Crystal, Symmetry, Functional, Remark, Result
GdCo5, P6/mmm, r2SCAN, -, net moment per formula unit 15.02 μB
gallium antimonate, "P2_1/c, monoclinic", r2SCAN, -, total magnetic moment per formula unit 0.00 μB
Co3Pt2Pd2Ni, "P-4m2, tetragonal", v2-sregTM, another spin order may be lower, magnetic moment per formula unit 8.24 μB
Cs2RuBr2Cl4, I4/mmm, r²SCAN+SOC, other calculations of this phase find no net moment, net magnetisation 1.99 μB per formula unit
MgGa2Te4, "I-4, tetragonal", r²SCAN+rVV10, -, total spin moment 0.00 μB/formula unit
RbCO2Cl, "C2/m, monoclinic", HSE06, -, magnetic moment per formula unit 0.00 μB
CoSnBr6, "R-3, rhombohedral", PBEsol+SOC, another spin order may be lower, total magnetic moment per formula unit 2.99 μ_B
chalcopyrite manganese germanium phosphide, -, PBE+D3, D3 may have made this false; in its own antiferromagnetic order, net moment per formula unit 0.00 μB
CrGaS3, "Cmc2_1, orthorhombic", HSE06, another spin order may be lower, total magnetic moment 3.0 μB/formula unit
La2MnVO6, P21/c, r²SCAN+U, the magnetic order is undecided, total spin moment 6.0 μB/formula unit
ZnNi2O4 spinel, -, LDA, -, net moment per formula unit 1.90 μB
Rb2Mn3S4, "Ibam, orthorhombic", PBE, -, net magnetic moment 0.00 μB per formula unit